Computed values

With r2SCAN+rVV10, we obtain for amorphous Ta54Si10Te36 oxide (remark: a learned potential made the glass; this method failed its lab check; its conductivities tend to be low) a κ at room temperature in the Allen-Feldman model of 0.580 W m-1 K-1 and an α(300 K) of 0.278 mm²/s.

With r2SCAN+rVV10, we obtain for amorphous (Hf$_{0.58}$Si$_{0.42}$)O$_{2}$ (remark: a learned potential made the glass; this method failed its lab check; its conductivities tend to be low) a κ at room temperature in the Allen-Feldman model of 0.645 W m-1 K-1 and an α(300 K) of 0.295 mm²/s.

Calculations on amorphous Zr52Ba33Hf15 oxide with r2SCAN+rVV10 (remark: a learned potential made the glass; this method failed its lab check; its conductivities tend to be low) yield a κ at room temperature in the Allen-Feldman model of 0.661 W m-1 K-1 and an α(300 K) of 0.312 mm²/s.

With r2SCAN+rVV10, we obtain for amorphous IGTO (Sn:In:Ga = 59:27:14) (remark: a learned potential made the glass; this method failed its lab check; its conductivities tend to be low) a κ at room temperature in the Allen-Feldman model of 0.809 W m-1 K-1 and an α(300 K) of 0.324 mm²/s.

Calculations on amorphous Si-Al-Zr-O (cation ratio Si:Al:Zr = 50:29:21) with r2SCAN+rVV10 (remark: a learned potential made the glass; this method failed its lab check; its conductivities tend to be low) yield a κ at room temperature in the Allen-Feldman model of 0.888 W m-1 K-1 and an α(300 K) of 0.436 mm²/s.

With r2SCAN+rVV10, we obtain for amorphous Al$_{27.3}$Ba$_{8.8}$Si$_{7.9}$O$_{37}$N$_{19}$ (remark: a learned potential made the glass; this method failed its lab check; its conductivities tend to be low) a κ at room temperature in the Allen-Feldman model of 0.868 W m-1 K-1 and an α(300 K) of 0.425 mm²/s.

With r2SCAN+rVV10, we obtain for amorphous Hf95Si5 oxynitride with 50% N (remark: a learned potential made the glass; this method failed its lab check; its conductivities tend to be low) a κ at room temperature in the Allen-Feldman model of 0.835 W m-1 K-1 and an α(300 K) of 0.337 mm²/s.

With r2SCAN+rVV10, we obtain for amorphous germanium-arsenic-tellurium-sulfur (40 at.% Ge, 10 at.% As, 43 at.% Te and 7 at.% S) (remark: a learned potential made the glass; this method failed its lab check; its conductivities tend to be low) a κ at room temperature in the Allen-Feldman model of 0.150 W m-1 K-1 and an α(300 K) of 0.114 mm²/s.

Calculations on amorphous C:H (41 at.% H, mass density 1.718 g cm⁻³) with r2SCAN+rVV10 (remark: a learned potential made the glass; this method failed its lab check; its conductivities tend to be low) yield a κ at room temperature in the Allen-Feldman model of 0.969 W m-1 K-1 and an α(300 K) of 0.552 mm²/s.

With r2SCAN+rVV10, we obtain for amorphous Zr-Hf-Al-Y-O (cation ratio Zr:Hf:Al:Y = 36:26:23:15) (remark: a learned potential made the glass; this method failed its lab check; its conductivities tend to be low) a κ at room temperature in the Allen-Feldman model of 0.895 W m-1 K-1 and an α(300 K) of 0.366 mm²/s.

Calculations on amorphous Si$_{26.8}$Al$_{12.4}$Ca$_{2.1}$O$_{28.2}$N$_{30.6}$ with r2SCAN+rVV10 (remark: a learned potential made the glass; this method failed its lab check; its conductivities tend to be low) yield a κ at room temperature in the Allen-Feldman model of 1.22 W m-1 K-1 and an α(300 K) of 0.581 mm²/s.

With r2SCAN+rVV10, we obtain for amorphous germanium-silicon-selenium (34 at.% Ge, 31 at.% Si and 35 at.% Se) (remark: a learned potential made the glass; this method failed its lab check; its conductivities tend to be low) a κ at room temperature in the Allen-Feldman model of 0.241 W m-1 K-1 and an α(300 K) of 0.161 mm²/s.

Calculations on amorphous germanium-antimony-selenium (26 at.% Ge, 17 at.% Sb and 57 at.% Se) with r2SCAN+rVV10 (remark: a learned potential made the glass; this method failed its lab check; its conductivities tend to be low) yield a κ at room temperature in the Allen-Feldman model of 0.160 W m-1 K-1 and an α(300 K) of 0.118 mm²/s.

With r2SCAN+rVV10, we obtain for amorphous Hf$_{23.4}$La$_{12.7}$Sr$_{3.6}$O$_{42.2}$N$_{18.1}$ (remark: a learned potential made the glass; this method failed its lab check; its conductivities tend to be low) a κ at room temperature in the Allen-Feldman model of 0.713 W m-1 K-1 and an α(300 K) of 0.327 mm²/s.

With r2SCAN+rVV10, we obtain for amorphous ITZO (Zn:In:Sn = 63:26:11) (remark: a learned potential made the glass; this method failed its lab check; its conductivities tend to be low) a κ at room temperature in the Allen-Feldman model of 0.809 W m-1 K-1 and an α(300 K) of 0.303 mm²/s.

With r2SCAN+rVV10, we obtain for amorphous Hf$_{28.5}$Al$_{11.6}$O$_{30.5}$N$_{29.3}$ (remark: a learned potential made the glass; this method failed its lab check; its conductivities tend to be low) a κ at room temperature in the Allen-Feldman model of 0.778 W m-1 K-1 and an α(300 K) of 0.319 mm²/s.

With r2SCAN+rVV10, we obtain for amorphous arsenic-tellurium-selenium-sulfur (19 at.% As, 13 at.% Te, 37 at.% Se and 31 at.% S) (remark: a learned potential made the glass; this method failed its lab check; its conductivities tend to be low) a κ at room temperature in the Allen-Feldman model of 0.140 W m-1 K-1 and an α(300 K) of 0.106 mm²/s.

With r2SCAN+rVV10, we obtain for amorphous Ga40Sn33In27 oxide (remark: a learned potential made the glass; this method failed its lab check; its conductivities tend to be low) a κ at room temperature in the Allen-Feldman model of 0.835 W m-1 K-1 and an α(300 K) of 0.333 mm²/s.

Calculations on amorphous Si/Ge-doped In$_{2}$O$_{3}$ (17 cation % Si and 6 cation % Ge) with r2SCAN+rVV10 (remark: a learned potential made the glass; this method failed its lab check; its conductivities tend to be low) yield a κ at room temperature in the Allen-Feldman model of 0.690 W m-1 K-1 and an α(300 K) of 0.290 mm²/s.

Calculations on amorphous Al55Si45 oxide with r2SCAN+rVV10 (remark: a learned potential made the glass; this method failed its lab check; its conductivities tend to be low) yield a κ at room temperature in the Allen-Feldman model of 1.06 W m-1 K-1 and an α(300 K) of 0.526 mm²/s.

Calculations on amorphous Al-Hf-Zr-O (cation ratio Al:Hf:Zr = 39:37:24) with r2SCAN+rVV10 (remark: a learned potential made the glass; this method failed its lab check; its conductivities tend to be low) yield a κ at room temperature in the Allen-Feldman model of 0.923 W m-1 K-1 and an α(300 K) of 0.363 mm²/s.

With r2SCAN+rVV10, we obtain for amorphous Si-Ca-O (cation ratio Si:Ca = 68:32) (remark: a learned potential made the glass; this method failed its lab check; its conductivities tend to be low) a κ at room temperature in the Allen-Feldman model of 0.827 W m-1 K-1 and an α(300 K) of 0.431 mm²/s.

Calculations on amorphous C:H (19 at.% H, mass density 2.819 g cm⁻³) with r2SCAN+rVV10 (remark: a learned potential made the glass; the glass is under strong stress; this method failed its lab check; its conductivities tend to be low) yield a κ at room temperature in the Allen-Feldman model of 1.97 W m-1 K-1 and an α(300 K) of 1.00 mm²/s.